DFT results

zincblende magnesium sulfide | r²SCAN | maximum thickness-extensional electromechanical coupling k_t²: 2.1 % | maximum longitudinal piezoelectric coefficient d33: 5.5 pC/N | maximum longitudinal piezoelectric stress coefficient: 0.35 C m⁻² | maximum effective transverse piezoelectric coefficient e31,f: 0.31 C m⁻² | maximum piezoelectric voltage constant g33: 93.7 mV m/N | highest thin-film figure of merit for energy harvesting (e31,f²/ε): 1.7 GPa